First-principles data

Q: What does PBEsol+DMFT give for Sc6RuIr4 (space group Immm)?
A: The electronic heat capacity coefficient γ is 12.83 mJ/(mol K²).

Q: What does r2SCAN give for Sc2Co2Si (space group Immm, orthorhombic)?
A: The energy above hull is 84 meV/atom, the cohesive energy is 4.94 eV/atom, the states at Fermi level is 0.50 per eV per atom, the unenhanced Sommerfeld coefficient is 5.95 mJ/(mol K²) and the density is 5.13 g/cm³.

Q: What does r2SCAN give for CoPd5 (space group R32, rhombohedral)?
A: The energy above hull is 43 meV/atom, the cohesive energy is 4.18 eV/atom, the states at Fermi level is 1.19 per eV per atom, the unenhanced Sommerfeld coefficient is 16.80 mJ/(mol K²) and the density is 11.24 g/cm³.

Task: estimate the PBEsol+DMFT result for MoGe (space group P213, cubic).
Answer: electronic heat capacity coefficient γ 3.934 mJ/(mol K²)

Q: What does r2SCAN give for Ruddlesden-Popper Sr4Ru3O10 (space group I4/mmm, tetragonal)?
A: The energy above hull is 11 meV/atom, the cohesive energy is 5.37 eV/atom, the states at Fermi level is 0.17 per eV per atom, the unenhanced Sommerfeld coefficient is 7.0 mJ/(mol K²) and the density is 6.19 g/cm³.

Task: estimate the PBEsol+DMFT result for a (110)-oriented VMnCoSi surface (space group F-43m, cubic) (5.9 Å thick film).
Answer: electronic heat capacity coefficient γ 12.720 mJ/(mol K²)

Q: What does r2SCAN give for La2FePt3Ge4 (space group P-4m2, tetragonal)?
A: The energy above hull is 28 meV/atom, the cohesive energy is 5.41 eV/atom, the states at Fermi level is 0.44 per eV per atom, the unenhanced Sommerfeld coefficient is 10.3 mJ/(mol K²), the density is 10.43 g/cm³ and the formation energy with spin-orbit coupling is -0.891 eV/atom.

Q: What does r2SCAN give for Ba3SrRe2O9 (space group P63/m)?
A: The vibrational entropy (50 K) is 46 J/(mol K), the vibrational entropy (100 K) is 135 J/(mol K), the vibrational entropy (200 K) is 286 J/(mol K), the vibrational entropy (298 K) is 402 J/(mol K), the vibrational entropy (600 K) is 638 J/(mol K) and the vibrational entropy (1000 K) is 822 J/(mol K).